First-principles data

| Compound | Symmetry | System | Method | ΔE_f(q = +1) with the Fermi energy at the VBM [eV] | ΔE_f(q = 0) with the Fermi energy at the VBM [eV] |
|---|---|---|---|---|---|
| AgAuCl₄ (silver tetrachloroaurate) | C2/c | Li_Ag center, atomic chemical potentials pinned by the products of host decomposition | r²SCAN+rVV10 with HSE06 band edges | -0.14 | 0.09 |